| compound | space group | theory | remark | result |
|---|---|---|---|---|
| ZnAg2SiO4 | Pc | DFT-r2SCAN | - | cell volume 207.8 Å³; number of formula units Z 2; volume per atom 12.99 Å³ |
| MoN (molybdenum mononitride) | P63/mmc | DFT-PBEsol | - | cell volume 78.48 Å³; number of atoms in the cell 8; volume per atom 9.810 Å³ |
| Mn4Na8O11 | P1 | r2SCAN+U | - | cell volume (Z = 1) 255.3 Å³ |
| Pb4HgS5 | R-3m | DFT-PBEsol | - | cell volume (hexagonal axes, 30 atoms) 735.4 Å³ |
| Zn24Cd7GeSiTe31 | R3m | DFT-r2SCAN | - | cell volume (hexagonal axes) 5720 Å³; number of atoms in the cell 192 |
| CrZnK2F7 | Imma | PBE+U | - | cell volume 664.0 Å³; number of formula units Z 4 |
| Pd4Au | R-3m | DFT-PBEsol | - | cell volume (hexagonal axes) 225.3 Å³; number of formula units Z 3 |
| Ru5Ti3B2 | P4/mbm | DFT-r2SCAN | - | cell volume 253.2 Å³; number of atoms in the cell 20 |
| LaBiAl2O6 | Fm-3m | DFT-PBEsol | - | cell volume 426.3 Å³; number of atoms in the cell 40 |
| NiFeB | Fmmm | DFT-PBEsol | - | cell volume 205.9 Å³; number of formula units Z 8 |
| AlPmSrO4 | I4mm | DFT-r2SCAN | - | cell volume 170.8 Å³; number of atoms in the cell 14 |
| Na2Mg2AsBi | P4mm | PET-OMat-S (machine-learned potential) | - | cell volume 159.6 Å³; number of formula units Z 1 |
| VNi3P3 | P21/m | r2SCAN+rVV10 | - | cell volume 167.9 Å³; number of atoms in the cell 14 |
| Ca24Mg7SnO32 | Fmmm | DFT-r2SCAN | - | cell volume (Z = 4) 3315 Å³ |
| CaZnP | C2/m | N12 | - | cell volume 240.7 Å³; number of atoms in the cell 12; volume per atom 20.06 Å³ |
| CuInO2 (copper indium oxide) | R3m | SevenNet-0 (machine-learned potential) | - | cell volume (hexagonal axes, 12 atoms) 170.3 Å³ |
| ordered ThSe1.5S0.5 | Pmn21 | r2SCAN+rVV10 | - | cell volume 294.5 Å³; number of atoms in the cell 12 |
| Zn3Hg2S2Te3 | R3m | DFT-PBEsol | - | cell volume (hexagonal axes) 804.0 Å³; number of formula units Z 3 |
| CFN | I4mm | rVV10 | - | cell volume (Z = 2) 95.03 Å³; volume per atom 15.84 Å³ |
| ZrLaAs2 | R-3m | rMS-RPBEl | - | cell volume (hexagonal axes) 290.6 Å³; number of atoms in the cell 12 |
| CuPt | Pmma | DFT-r2SCAN | - | cell volume 53.79 Å³; number of formula units Z 2 |
| CsPdI3 | C2/m | SevenNet-0 (machine-learned potential) | doubtful: it relaxed to a cell whose proportions differ from the given one's by over 8% | cell volume (Z = 4) 984.1 Å³ |
| Cu2Ag5 | C2/m | PET-OMat-S (machine-learned potential) | - | cell volume (14 atoms) 226.3 Å³; volume per atom 16.17 Å³ |
| W2ZnCuO8 | P2 | PET-OMAD-S (machine-learned potential) | - | cell volume 130.0 Å³; number of formula units Z 1; volume per atom 10.83 Å³ |